Simulation summary

* La3YO6 (Ia-3): DFT (r2SCAN) lattice thermal conductivity along a at 300 K by the Boltzmann equation in r2SCAN 6.42 W/(m K), lattice thermal conductivity along b at 300 K by the Boltzmann equation in r2SCAN 6.42 W/(m K), lattice thermal conductivity along c at 300 K by the Boltzmann equation in r2SCAN 6.42 W/(m K), free path beyond which half of the heat is carried at 300 K by the Boltzmann equation in r2SCAN 87.9 nm, mean lattice thermal conductivity with one isotope of each element at 300 K by the Boltzmann equation in r2SCAN 6.42 W/(m K), share of the heat-carrying phonons' scattering that is by four-phonon collisions at 300 K by the Boltzmann equation in r2SCAN 2.6 %
* Nd6C3F2 (C2/m): DFT (r2SCAN) (remark: without scattering by electrons; metallic, and in good metals electrons carry most of the heat; the lattice part leaves out scattering by electrons, so may be too high) lattice thermal conductivity along a at 300 K by the Boltzmann equation in r2SCAN 3.65 W/(m K), lattice thermal conductivity along b at 300 K by the Boltzmann equation in r2SCAN 3.34 W/(m K), lattice thermal conductivity along c at 300 K by the Boltzmann equation in r2SCAN 1.40 W/(m K), mean lattice thermal conductivity with one isotope of each element at 300 K by the Boltzmann equation in r2SCAN 2.75 W/(m K), lattice thermal conductivity in its best direction at 300 K by the Boltzmann equation in r2SCAN 3.65 W/(m K)
* KZn4Sb3O12 (R3): DFT (r2SCAN) lattice thermal conductivity along a at 300 K by the Boltzmann equation in r2SCAN 5.07 W/(m K), lattice thermal conductivity along b at 300 K by the Boltzmann equation in r2SCAN 5.07 W/(m K), lattice thermal conductivity along c at 300 K by the Boltzmann equation in r2SCAN 5.77 W/(m K), free path beyond which half of the heat is carried at 300 K by the Boltzmann equation in r2SCAN 81.4 nm, mean lattice thermal conductivity with one isotope of each element at 300 K by the Boltzmann equation in r2SCAN 5.34 W/(m K), share of the heat-carrying phonons' scattering that is by four-phonon collisions at 300 K by the Boltzmann equation in r2SCAN 6.4 %
* InSbS4 (P2/m): r2SCAN+rVV10 lattice thermal conductivity along a at 300 K by the Boltzmann equation in r2SCAN 10.21 W/(m K), lattice thermal conductivity along b at 300 K by the Boltzmann equation in r2SCAN 11.66 W/(m K), lattice thermal conductivity along c at 300 K by the Boltzmann equation in r2SCAN 1.86 W/(m K), free path beyond which half of the heat is carried at 300 K by the Boltzmann equation in r2SCAN 57.4 nm, mean lattice thermal conductivity with one isotope of each element at 300 K by the Boltzmann equation in r2SCAN 7.93 W/(m K), share of the heat-carrying phonons' scattering that is by four-phonon collisions at 300 K by the Boltzmann equation in r2SCAN 5.0 %
* YRhB2O6 (C2/c): DFT (r2SCAN) lattice thermal conductivity along a at 300 K by the Boltzmann equation in r2SCAN 14.59 W/(m K), lattice thermal conductivity along b at 300 K by the Boltzmann equation in r2SCAN 11.06 W/(m K), lattice thermal conductivity along c at 300 K by the Boltzmann equation in r2SCAN 11.25 W/(m K), free path beyond which half of the heat is carried at 300 K by the Boltzmann equation in r2SCAN 75.2 nm, mean lattice thermal conductivity with one isotope of each element at 300 K by the Boltzmann equation in r2SCAN 12.40 W/(m K), share of the heat-carrying phonons' scattering that is by four-phonon collisions at 300 K by the Boltzmann equation in r2SCAN 4.5 %
* CdZnSe2 (P-4m2): r2SCAN+rVV10 lattice thermal conductivity along a at 300 K by the Boltzmann equation in r2SCAN 6.96 W/(m K), lattice thermal conductivity along b at 300 K by the Boltzmann equation in r2SCAN 6.96 W/(m K), lattice thermal conductivity along c at 300 K by the Boltzmann equation in r2SCAN 6.11 W/(m K), free path beyond which half of the heat is carried at 300 K by the Boltzmann equation in r2SCAN 95.0 nm, mean lattice thermal conductivity with one isotope of each element at 300 K by the Boltzmann equation in r2SCAN 6.82 W/(m K), share of the heat-carrying phonons' scattering that is by four-phonon collisions at 300 K by the Boltzmann equation in r2SCAN 19.6 %
* Cu2CdGeTe3S (Cm): r2SCAN+rVV10 lattice thermal conductivity along a at 300 K by the Boltzmann equation in r2SCAN 4.29 W/(m K), lattice thermal conductivity along b at 300 K by the Boltzmann equation in r2SCAN 3.99 W/(m K), lattice thermal conductivity along c at 300 K by the Boltzmann equation in r2SCAN 3.79 W/(m K), free path beyond which half of the heat is carried at 300 K by the Boltzmann equation in r2SCAN 107.4 nm, mean lattice thermal conductivity with one isotope of each element at 300 K by the Boltzmann equation in r2SCAN 3.94 W/(m K), share of the heat-carrying phonons' scattering that is by four-phonon collisions at 300 K by the Boltzmann equation in r2SCAN 14.7 %
* Li2Ti4O9 (P-3c1): DFT (r2SCAN) lattice thermal conductivity along a at 300 K by the Boltzmann equation in r2SCAN 3.85 W/(m K), lattice thermal conductivity along b at 300 K by the Boltzmann equation in r2SCAN 3.85 W/(m K), lattice thermal conductivity along c at 300 K by the Boltzmann equation in r2SCAN 4.27 W/(m K), free path beyond which half of the heat is carried at 300 K by the Boltzmann equation in r2SCAN 22.1 nm, mean lattice thermal conductivity with one isotope of each element at 300 K by the Boltzmann equation in r2SCAN 4.03 W/(m K), share of the heat-carrying phonons' scattering that is by four-phonon collisions at 300 K by the Boltzmann equation in r2SCAN 8.0 %
* kyanite (Al2SiO5) (P-1): DFT (r2SCAN) lattice thermal conductivity along a at 300 K by the Boltzmann equation in r2SCAN 24.41 W/(m K), lattice thermal conductivity along b at 300 K by the Boltzmann equation in r2SCAN 22.03 W/(m K), lattice thermal conductivity along c at 300 K by the Boltzmann equation in r2SCAN 24.09 W/(m K), free path beyond which half of the heat is carried at 300 K by the Boltzmann equation in r2SCAN 85.9 nm, mean lattice thermal conductivity with one isotope of each element at 300 K by the Boltzmann equation in r2SCAN 23.49 W/(m K), share of the heat-carrying phonons' scattering that is by four-phonon collisions at 300 K by the Boltzmann equation in r2SCAN 2.1 % [measured: thermal conductivity 14.1 W/(m K) (kyanite, 298 K, mean over directions, natural), thermal conductivity 14.2 W/(m K) (kyanite, polycrystal, 298 K)]
* PbZnO2 (Ima2): DFT (r2SCAN) lattice thermal conductivity along a at 300 K by the Boltzmann equation in r2SCAN 1.92 W/(m K), lattice thermal conductivity along b at 300 K by the Boltzmann equation in r2SCAN 1.70 W/(m K), lattice thermal conductivity along c at 300 K by the Boltzmann equation in r2SCAN 2.29 W/(m K), free path beyond which half of the heat is carried at 300 K by the Boltzmann equation in r2SCAN 31.0 nm, mean lattice thermal conductivity with one isotope of each element at 300 K by the Boltzmann equation in r2SCAN 1.98 W/(m K), share of the heat-carrying phonons' scattering that is by four-phonon collisions at 300 K by the Boltzmann equation in r2SCAN 28.9 %